| Formula | Space group | Case | Method | Result |
|---|---|---|---|---|
| C10H10O2S2 | C2/c | +1.5% biaxial strain in the (010) plane | HSE06+D3 | longest distance from O to its first shell of neighbours 1.421 Å; strain normal to the (010) plane -0.978 % |
| montroydite (HgO) | Pnma | -1.6% uniaxial strain along [010] | r2SCAN+D3(BJ) | longest distance from O to its first shell of neighbours 2.067 Å; mean transverse strain 0.356 % |
| KTlO | C2/m | +1.6% uniaxial strain along [100] | DFT-HSE06 | longest distance from O to its first shell of neighbours 2.753 Å |
| HgMoO4 | C2/c | - | DFT-r2SCAN | longest distance from O to its first shell of neighbours 2.385 Å |
| UCu2P2O10 | C2/m | +3% biaxial strain in the (010) plane | DFT-PBEsol | longest distance from O to its first shell of neighbours 1.812 Å; strain normal to the (010) plane -2.254 % |
| Sr2Cu2O5 | Pbam | -1% uniaxial strain along [001] | DFT-r2SCAN | longest distance from O to its first shell of neighbours 2.094 Å; mean transverse strain 0.366 % |
| Sc4La3BiO12 | P1 | - | DFT-r2SCAN | longest distance from O to its first shell of neighbours 2.462 Å |